Calculated properties

## Cu₅O₄F (No. 2)
HSE06 results
unit cell volume (Z = 2): 251.6 Å³

## CuPtMg₂ (No. 225)
PBEsol results
unit cell volume (Z = 4): 243.4 Å³

## Y2NiO4 (I4/mmm)
GAM results
unit cell volume (14 atoms): 173.7 Å³

## LaAuAl3 (I4mm)
SOGGA results
unit cell volume: 202.7 Å³
number of atoms in the cell: 10
volume per atom: 20.27 Å³

## Ti3Cu2Al4 (C2/m)
r²SCAN+rVV10 results
unit cell volume: 267.8 Å³
number of formula units Z: 2

## InPd₃Ca₂ (No. 166)
HSE06 results
unit cell volume (hexagonal axes, Z = 3): 370.6 Å³

## K2SrMgBr6 (P21/c)
r²SCAN+rVV10 results
unit cell volume (Z = 2): 635.8 Å³

## HfCu₄Te₄ (No. 121)
r²SCAN results
unit cell volume: 444.1 Å³
number of formula units Z: 2

## Ni5AgIn9 (P31m)
HSE06 results
unit cell volume: 274.8 Å³
number of atoms in the cell: 15
volume per atom: 18.32 Å³

## rock-salt PbTe (Fm-3m)
GFN1-xTB (tight binding) results
unit cell volume: 241.6 Å³
number of formula units Z: 4

## Y₄Sc₃BN₈ (No. 156)
PBEsol results
unit cell volume: 240.0 Å³
number of atoms in the cell: 16

## AuRhBa₄ (No. 123)
PBEsol results
unit cell volume: 221.0 Å³
number of atoms in the cell: 6

## AlInO₃ (No. 62)
r²SCAN results
unit cell volume (Z = 4): 237.4 Å³

## TiTe (titanium(II) telluride) (No. 194)
r²SCAN+rVV10 results
unit cell volume (Z = 2): 90.72 Å³

## Ga₃AlP₄ (No. 215)
PBEsol results
unit cell volume (8 atoms): 161.6 Å³

## NiRu2Ga3 (Cmmm)
r²SCAN results
unit cell volume (12 atoms): 156.4 Å³
volume per atom: 13.03 Å³

## ScYS₃ (No. 12)
PET-OMAD-S+D3(BJ) (machine-learned potential) results
unit cell volume (20 atoms): 421.7 Å³
volume per atom: 21.09 Å³

## wurtzite SiGe (P63mc)
LDA results
unit cell volume: 82.27 Å³
number of formula units Z: 2

## Pd₂Mg (No. 62)
r²SCAN results
unit cell volume (12 atoms): 183.2 Å³

## AgAuSn (I4mm)
PET-MAD-S 1.6 (machine-learned potential) results
unit cell volume (6 atoms): 120.6 Å³
volume per atom: 20.11 Å³

## Sn₃SiO₈ (No. 71)
MACE-MPA-0+D3(BJ) (machine-learned potential) results
unit cell volume (24 atoms): 268.5 Å³

## Zr₄C₅ (No. 87)
PBEsol results
unit cell volume (18 atoms): 252.6 Å³

## Mg₂Hg₂Sr₃P₄ (No. 164)
OFR2 results
unit cell volume (Z = 1): 266.2 Å³

## Sn₇SiC₄ (No. 156)
PBEsol results
unit cell volume: 248.2 Å³
number of formula units Z: 1

## Ga₃PAs₂ (No. 119)
PBEsol results
unit cell volume: 261.2 Å³
number of formula units Z: 2

## KC₈Cl (No. 156)
r²SCAN+rVV10 results
unit cell volume (Z = 1): 143.4 Å³

## PbAgAu₄La₂ (No. 166)
PW91 results
unit cell volume (hexagonal axes, 24 atoms): 556.4 Å³

## Ga₁₃Ru₂ (No. 2)
r²SCAN results
unit cell volume: 249.9 Å³
number of atoms in the cell: 15

## BeNi₄Mn₂Ba₂SiAs₄ (No. 139)
r²SCAN results
unit cell volume: 502.9 Å³
number of atoms in the cell: 28

## BC2V6 (R-3)
PBEsol results
unit cell volume (hexagonal axes): 290.2 Å³
number of formula units Z: 3

## Cs3BN2 (I4/mmm)
r²SCAN+rVV10 results
unit cell volume (Z = 2): 306.4 Å³

## La4B2CI5 (C2/m)
r²SCAN+rVV10 results
unit cell volume: 1541 Å³
number of formula units Z: 4